{"compound": "monoclinic SnZnCu2Te2Se2", "space_group": "C2", "system": "carriers: holes", "method": "HSE06 with spin-orbit coupling where it matters, at 300 K", "density-of-states mass of the holes in HSE06 [mₑ]": 0.34}